Computed values

At the r2SCAN+rVV10 with HSE06 band edges level, substitutional bromine on the selenium site (BrSe) in tetragonal barium triselenide in P4̄2₁m (site 4e at 0.19 0.69 0.48) shows a number of unpaired electrons per defect of charge +1 of 0.00, a number of unpaired electrons per defect of charge 0 of 1 and a number of unpaired electrons per defect of charge -1 of 0.00.
At the r2SCAN level, orthorhombic BaNi₂Fe₂N₄ in Cmmm shows a largest atom-resolved magnetic moment of 1.97 μ_B, a net magnetization of 0.00 T, an abs(P(E_F)) of 0.00 % and an energy gain of the FM state over the most stable alternative spin configuration of -141 meV per magnetic atom.